Simulation summary

## CaF2 (Fm-3m)
WC results
unit cell volume: 159.5 Å³
number of formula units Z: 4